Computed values

When TaB<sub>2</sub>(10-12) (P6/mmm)/Cu(111) (Fm-3m), fit 3 is calculated with r2SCAN+rVV10, the work of separation W<sub>sep</sub> is 3.45 J/m^2, the shortest interatomic distance across the interface is 2.10 Å and the contact potential difference Φ(TaB<sub>2</sub>) − Φ(Cu) is -0.936 eV.

We ran r2SCAN+rVV10 on SiO<sub>2</sub>(001) (P4<sub>1</sub>2<sub>1</sub>2)/Ta<sub>2</sub>O<sub>5</sub>(110) (C2/c), fit 2 and found that its work of separation W<sub>sep</sub> is 2.24 J/m^2, its shortest interatomic distance across the interface is 1.66 Å and its dipole-induced potential shift at the interface is 2.52 eV.

When Fm-3m Co2FeSi(111) on P-3m1 CaMg2Bi2(0001) is calculated with r2SCAN+rVV10 (remark: this method failed a lab check: work of separation), the work of separation W<sub>sep</sub> is 2.55 J/m^2.

When Ba(110) in contact with ZrO2-terminated BaZrO<sub>3</sub>(001) (cubic perovskite type) is calculated with r2SCAN+rVV10 (remark: this method failed a lab check: a work of adhesion's change between two substrates), the work of separation W<sub>sep</sub> is 1.54 J/m^2, the work of adhesion (limited to the metal's work of cohesion) is 0.80 J/m^2 and the Young contact angle θ<sub>Y</sub> is 0 degrees.

When Ta(100) (Im-3m)/MgCO<sub>3</sub>(10-14) (R-3c) is calculated with r2SCAN+rVV10 (remark: this method failed a lab check: work of separation), the work of separation W<sub>sep</sub> is 0.750 J/m^2.

We ran r2SCAN+rVV10 on Fe(110) (Im-3m)/ZrGe<sub>2</sub>(001) (Cmcm) and found that its work of separation W<sub>sep</sub> is 3.10 J/m^2, its shortest interatomic distance across the interface is 2.30 Å and its contact potential difference Φ(Fe) − Φ(ZrGe<sub>2</sub>) is 0.742 eV.

When MoTe<sub>2</sub>(0001) (P6<sub>3</sub>/mmc)/La<sub>2</sub>O<sub>3</sub>(0001) (P-3m1) is calculated with r2SCAN+rVV10, the work of separation W<sub>sep</sub> is 0.37 J/m^2, the shortest interatomic distance across the interface is 3.33 Å and the dipole-induced potential shift at the interface is 0.02 eV.

When ZrSi(001) (Cmcm)/GeTe(11-20) (R3m) is calculated with r2SCAN+rVV10 (remark: this method failed a lab check: work of separation), the work of separation W<sub>sep</sub> is 1.59 J/m^2.

We ran r2SCAN+rVV10 on HfSe<sub>3</sub>(10-1) (P2<sub>1</sub>/m)/FeSi(110) (P2<sub>1</sub>3) and found that its work of separation W<sub>sep</sub> is 1.47 J/m^2, its shortest interatomic distance across the interface is 2.29 Å and its dipole-induced potential shift at the interface is 0.0198 eV.

We ran r2SCAN+rVV10 on LiPb(11-20) (R-3m)/CaI<sub>2</sub>(0001) (P-3m1) (remark: this method failed a lab check: work of separation) and found that its work of separation W<sub>sep</sub> is 0.197 J/m^2.

When Ba(110) in contact with W<sub>2</sub>C(101) (ζ-Fe2N type) is calculated with r2SCAN+rVV10, the work of separation W<sub>sep</sub> is 2.28 J/m^2, the work of adhesion (limited to the metal's work of cohesion) is 0.80 J/m^2, the Young contact angle θ<sub>Y</sub> is 0 degrees and the interface distance d<sub>int</sub> is 2.28 Å.

When Cu(111) in contact with Ni<sub>2</sub>Si(210) (Co2Si type) is calculated with r2SCAN+rVV10, the work of separation W<sub>sep</sub> is 3.45 J/m^2, the work of adhesion (limited to the metal's work of cohesion) is 3.45 J/m^2, the Young contact angle θ<sub>Y</sub> is 31 degrees and the interface distance d<sub>int</sub> is 1.79 Å.

We ran r2SCAN+rVV10 on R-3m Sb2Te3(0001) on P42/nmc HfO2(101) and found that its work of separation W<sub>sep</sub> is 0.33 J/m^2, its shortest interatomic distance across the interface is 3.21 Å and its dipole-induced potential shift at the interface is -0.20 eV.

When TaN(100) (Fm-3m)/Si(100) (Fd-3m) is calculated with r2SCAN+rVV10 (remark: this method failed a lab check: work of separation), the work of separation W<sub>sep</sub> is 2.12 J/m^2.

When CaAg(010) (Cmcm)/Mg<sub>2</sub>Sn(111) (Fm-3m) is calculated with r2SCAN+rVV10 (remark: this method failed a lab check: work of separation), the work of separation W<sub>sep</sub> is 1.10 J/m^2.

When PbF<sub>2</sub>(111) (Fm-3m)/Bi<sub>2</sub>GeTe<sub>4</sub>(0001) (R-3m) is calculated with r2SCAN+rVV10, the work of separation W<sub>sep</sub> is 0.343 J/m^2, the shortest interatomic distance across the interface is 3.62 Å and the dipole-induced potential shift at the interface is -0.0924 eV.

We ran r2SCAN+rVV10 on Hf<sub>2</sub>S(0001) (P6<sub>3</sub>/mmc)/ZnP<sub>2</sub>(001) (P4<sub>3</sub>2<sub>1</sub>2) (remark: this method failed a lab check: work of separation) and found that its work of separation W<sub>sep</sub> is 2.57 J/m^2.

We ran r2SCAN+rVV10 on GeS(100) (Pnma)/Nb<sub>2</sub>O<sub>5</sub>(100) (C2/c) and found that its work of separation W<sub>sep</sub> is 0.366 J/m^2, its shortest interatomic distance across the interface is 2.08 Å and its dipole-induced potential shift at the interface is 0.113 eV.